Simulation summary

Compound  Space group  Method  Formation energy [eV/atom]
ordered Sr₂Ta₀.₅Nb₀.₅NO₃  Amm2  HSE06 hybrid DFT  -2.60
Ag4Au4Sb  I4/mmm  r2SCAN meta-GGA  -0.01